Simulation summary

## IrPt4 in R-3m
r2SCAN results
enthalpy of formation: 0.0 eV atom⁻¹